Calculated properties

Q: What does r2SCAN meta-GGA give for In5Cu2Li3O10 (R3m)?
A: The E_form is -1.68 eV atom⁻¹.

Task: estimate the r2SCAN+D4 result for GaN2Cl3 (P63mc).
Answer: E_form -0.86 eV atom⁻¹

Task: estimate the r2SCAN+D4 result for Ta2OTe4Br10 (P-1).
Answer: E_form -0.93 eV atom⁻¹

Task: estimate the HSE06 hybrid DFT result for AgTaB2O6 (R-3).
Answer: E_form -2.30 eV atom⁻¹

Task: estimate the GGA-PBE result for FeHfTe (F-43m).
Answer: E_form -0.44 eV atom⁻¹

Q: What does DFT-LDA give for CuAgIrRu (P3m1)?
A: The E_form is 0.19 eV atom⁻¹.

Task: estimate the r2SCAN meta-GGA result for NaK2IF2 (P4/mmm).
Answer: E_form -2.51 eV atom⁻¹

In experiments on AlAs (F-43m), the formation enthalpy is -29 kcal/mol.
Task: estimate the PET-OMAD-S (machine-learned potential) result for wurtzite aluminum arsenide.
Answer: E_form -0.43 eV atom⁻¹

Q: What does GGA-PBE give for RuIr2NiSi8 (P2/m)?
A: The E_form is -0.41 eV atom⁻¹.

Task: estimate the r2SCAN meta-GGA result for ScY3S2 (P4mm).
Answer: E_form -1.50 eV atom⁻¹

Q: What does r2SCAN meta-GGA give for CaYBe4Si4 (P4/mmm)?
A: The E_form is -0.29 eV atom⁻¹.

Q: What does SevenNet-l3i5 (machine-learned potential) give for TiZr2HfN4 (I-4m2)?
A: The E_form is -1.71 eV atom⁻¹.

Q: What does revPBE give for NbVTa2C2 (P3m1)?
A: The E_form is -0.56 eV atom⁻¹.

Task: estimate the r2SCAN meta-GGA result for HfZrN (Cmmm).
Answer: E_form -1.36 eV atom⁻¹

As measured, HgSe (F-43m) has a formation enthalpy of -59.413 kJ/mol (sphalerite, 298 K).
Task: estimate the r2SCAN+D3(BJ) result for zinc-blende mercury selenide.
Answer: E_form -0.27 eV atom⁻¹

Task: estimate the r2SCAN+U result for TiU2O6 (C2/c).
Answer: E_form -3.55 eV atom⁻¹

Task: estimate the r2SCAN meta-GGA result for BaSr2SiO5 (I4/mcm).
Answer: E_form -3.22 eV atom⁻¹

Q: What does r2SCAN meta-GGA give for Li6NI2Br (Fm-3m)?
A: The E_form is -1.08 eV atom⁻¹.

Q: What does r2SCAN meta-GGA give for WGeC2 (R3m)?
A: The E_form is 0.57 eV atom⁻¹.

Q: What does r2SCAN+rVV10 give for Sr4SiAs4 (I-42m) (NM calculation)?
A: The E_form is -1.19 eV atom⁻¹.

Q: What does r2SCAN meta-GGA give for Sr2BiGaO6 (I4/m)?
A: The E_form is -2.18 eV atom⁻¹.

Q: What does GGA-PBEsol give for Mo2CaAs2 (I4/mmm)?
A: The E_form is -0.41 eV atom⁻¹.

Task: estimate the r2SCAN+D4 result for HfAs2Se2 (R-3m).
Answer: E_form -0.92 eV atom⁻¹

Q: What does r2SCAN+rVV10 give for Tl2Cs3Cl5 (P4/mmm)?
A: The E_form is -1.88 eV atom⁻¹.

Q: What does r2SCAN meta-GGA give for AgBF5 (P4/n)?
A: The E_form is -2.33 eV atom⁻¹.

Q: What does r2SCAN meta-GGA give for RhBe3 (P63/mmc)?
A: The E_form is -0.46 eV atom⁻¹.

In the lab, TiO2 (phase not stated) shows a formation enthalpy of -944.7 kJ/mol (298 K).
Task: estimate the r2SCAN+D4 result for TiO2 (Pmmn).
Answer: E_form -3.31 eV atom⁻¹

Q: What does r2SCAN+rVV10 give for BaTl2Te4 (I422)?
A: The E_form is -0.69 eV atom⁻¹.

Task: estimate the r2SCAN meta-GGA result for Be2NbB2 (P4/mbm).
Answer: E_form 0.25 eV atom⁻¹

Q: What does r2SCAN+rVV10 give for TlLi3Cl6 (C2)?
A: The E_form is -1.63 eV atom⁻¹.

Q: What does r2SCAN meta-GGA give for Li4AsCl (I41/a)?
A: The E_form is -1.17 eV atom⁻¹.

Q: What does GGA-PBEsol give for NbTa3C4 (Pm-3m)?
A: The E_form is -0.67 eV atom⁻¹.